Simulation summary

Within DFT-r2SCAN, ordered Mg₀.₇₅Zn₀.₂₅Au (Im3̄m) is found to have a bulk modulus of 100 GPa.